Calculated properties

GaAlNSb [#160] by HSE → conventional cell volume (hexagonal axes) 437.7 Å³, number of atoms in the cell 24
niobium boride (NbB₄) [#71] by r²SCAN → conventional cell volume (10 atoms) 91.18 Å³, volume per atom 9.118 Å³
barium scandium tantalum selenide (Ba₂ScTaSe₆) [#225] by r²SCAN+rVV10 → conventional cell volume (40 atoms) 1091 Å³
SrCdAgSn₂ intermetallic [#119] by WC → conventional cell volume (10 atoms) 259.5 Å³, volume per atom 25.95 Å³
manganese monotelluride (MnTe) [#129] by r²SCAN+rVV10 → conventional cell volume (Z = 2) 115.1 Å³
Cd₆BeS₃Te₄ [#160] by GGA-PBEsol → conventional cell volume (hexagonal axes, 42 atoms) 1186 Å³
ordered In₀.₇₅Ga₀.₂₅As [#38] by PBE+D3(BJ) → conventional cell volume (16 atoms) 434.0 Å³, volume per atom 27.13 Å³
TlTaN₂Br₆ [#119] by r²SCAN+rVV10 → conventional cell volume 564.6 Å³, number of atoms in the cell 20, volume per atom 28.23 Å³
scandium iron carbide (ScFeC₂) [#129] by GGA-PBEsol → conventional cell volume (8 atoms) 79.23 Å³
Ba3SnCl2 [Immm] by PET-OMat-S (machine-learned potential) → conventional cell volume 473.7 Å³, number of atoms in the cell 12
C15 PrPt₂ by r²SCANh → conventional cell volume 469.4 Å³, number of atoms in the cell 24
magnesium mercury zinc sulfide (MgHg₂Zn₃S₆) [#156] by r²SCAN → conventional cell volume (Z = 1) 265.3 Å³, volume per atom 22.11 Å³
CdAsP [#5] by r²SCAN+rVV10 → conventional cell volume (Z = 4) 280.2 Å³
potassium chromium chloride (K₂CrCl₆) [#225] by r²SCAN+U → conventional cell volume 916.6 Å³, number of atoms in the cell 36, volume per atom 25.46 Å³
Pt₈Zr intermetallic [#139] by GGA-PBEsol → conventional cell volume (18 atoms) 277.8 Å³
TiFe2B2 [I4/mmm] by r²SCAN → conventional cell volume (10 atoms) 97.30 Å³